Calculated properties

Calculations on B2 ScCu (space group Pm$\bar{3}$m, cubic) with derived from VASP (r2SCAN) and from the RPA on formation and cohesion (on r2SCAN's orbitals) yield a ΔE$_{f}$(RPA) − ΔE$_{f}$(DFT) of 0.00 eV atom⁻¹.